Simulation summary

trigonal Co2 Ir1 Ti3 [P-3m1, trigonal], (10-10)-oriented surface, 7.3 Å film by SevenNet-0 (machine-learned potential) -> surface energy 1.63 J/m2
tetragonal Ag16 B8 In7 S32 Sc1 [I-4, tetragonal], (100)-oriented surface by r2SCAN (remark: perhaps lowered by a distortion) -> surface energy 0.69 J/m2
cubic Co1 Nb1 Sn1 [F-43m, cubic], (100)-oriented surface, no spin by r2SCAN -> surface energy 2.44 J/m2
Fe5Ir [Cmmm], (131) surface by r2SCAN -> surface energy 2.53 J/m2
G-phase Hf$_6$Co$_7$Al$_{16}$, (111)-oriented surface by r2SCAN -> surface energy 2.05 J/m2
orthorhombic Ca2 Ge5 Rh3 [Ibam, orthorhombic], (211)-oriented surface by r2SCAN -> surface energy 1.05 J/m2
tetragonal Ba2 Fe1 O6 Sr1 [I4/m, tetragonal], (100)-oriented surface, 8.8 Å film by PBEsol -> surface energy 0.97 J/m2
triclinic C1 F5 N1 S2 [P-1, triclinic], (131)-oriented surface by r2SCAN+rVV10 -> surface energy 0.13 J/m2